First-principles data

r2SCAN gives tetragonal Ac1 Be1 Si1 [I4$_1$md, No. 109] a magnetic moment of 0.71 μB per formula unit. r2SCAN predicts that cubic O12 Si3 Sr3 Tb2 [Ia-3d, No. 230] (remark: 4f moments left out) has a magnetic moment of 0.00 μB per formula unit. r2SCAN predicts that tetragonal Mg1 Si3 Y4 [I4/mcm, No. 140] (remark: the magnetic order is undecided) has a magnetic moment of 0.73 μB per formula unit. BEEF-vdW gives tetragonal Co1 Fe1 Ga4 Ru2 [I4mm, No. 107] (remark: another spin order may be lower) a magnetic moment of 1.80 μB per formula unit. r2SCAN gives orthorhombic Ba3 In4 Mg4 [Immm, No. 71] a magnetic moment of 0.00 μB per formula unit. r²SCAN+rVV10 gives orthorhombic Fe2 S2 Se1 [Pmmn, No. 59] a magnetic moment of 0.00 μB per formula unit. r2SCAN gives rhombohedral Fe1 Pd6 [R-3m, No. 166] (remark: the magnetic order is undecided) a magnetic moment of 4.76 μB per formula unit. r2SCAN gives orthorhombic Ca6 Pd1 Zn2 [Immm, No. 71] a magnetic moment of 0.10 μB per formula unit. r2SCAN predicts that tetragonal strontium hydride iodide [P4/nmm, No. 129] has a magnetic moment of 0.00 μB per formula unit. r²SCAN+rVV10 gives cubic Ag1 Li1 Po1 [F-43m, No. 216] a magnetic moment of 0.00 μB per formula unit. r2SCAN gives cubic Al1 Au1 Zr1 [F-43m, No. 216] a magnetic moment of 0.00 μB per formula unit. HSE06 gives Ba3In2N4 [Pnna] a magnetic moment of 0.00 μB per formula unit. r²SCAN+U predicts that Sm2MgTiO6 [P21/c] (remark: 4f moments left out) has a magnetic moment of 0.00 μB per formula unit. HSE06 gives trigonal Se1 Te1 Zr1 [P3m1, No. 156] a magnetic moment of 0.00 μB per formula unit. r²SCAN+U predicts that SrMn3O4 [C2/m] has a magnetic moment of 0.00 μB per formula unit. r²SCAN+rVV10 predicts that monoclinic Ba1 C2 W1 [Cm, No. 8] (remark: the magnetic order is undecided) has a magnetic moment of 0.07 μB per formula unit. MS1 gives Zr2FeZn [P4/mmm] a magnetic moment of 0.33 μB per formula unit. r2SCAN predicts that Fr3AmF8 [I4/mmm] has a magnetic moment of 4.00 μB per formula unit. r2SCAN predicts that BaAu2 [P6/mmm] has a magnetic moment of 0.00 μB per formula unit. r2SCAN gives tetragonal As1 Ba1 Ga1 Ge1 Mn1 Ni3 Zn1 [P4/nmm, No. 129] (remark: the magnetic order is undecided) a magnetic moment of 4.54 μB per formula unit. B3LYP gives monoclinic indium disilicate [C2/m, No. 12] a magnetic moment of 0.00 μB per formula unit. r2SCAN gives triclinic Li1 O13 V8 [P1, No. 1] (remark: another spin order may be lower) a magnetic moment of 15.00 μB per formula unit. r2SCAN gives tetragonal Ac2 Cs2 Nb1 O14 Ta3 [P4mm, No. 99] a magnetic moment of 0.00 μB per formula unit. r2SCAN predicts that tetragonal Ir9 V1 W2 [P4/mmm, No. 123] has a magnetic moment of 0.85 μB per formula unit. PBEsol gives trigonal B9 Pt2 Ti4 [P3m1, No. 156] a magnetic moment of 0.00 μB per formula unit. r²SCANh predicts that triclinic Ag16 B8 Ga8 O1 S31 [P1, No. 1] has a magnetic moment of 0.00 μB per formula unit. HSE06 gives Mg6HfS8 [Fm-3m] a magnetic moment of 0.00 μB per formula unit. r2SCAN predicts that YMn2Co2 [I4/mmm] (remark: doubtful) has a magnetic moment of 0.00 μB per formula unit. WC gives orthorhombic Al1 Co2 Ni1 [Pmmm, No. 47] (remark: another spin order may be lower) a magnetic moment of 2.60 μB per formula unit. r2SCAN predicts that orthorhombic calcium tetraborate [Pnma, No. 62] has a magnetic moment of 0.00 μB per formula unit. PBE predicts that tetragonal bismuth vanadate [I4/mcm, No. 140] has a magnetic moment of 0.00 μB per formula unit. HISS gives tetragonal Mo2 O6 V1 [P4$_2$/mnm, No. 136] (remark: other calculations of this phase find no net moment) a magnetic moment of 3.00 μB per formula unit.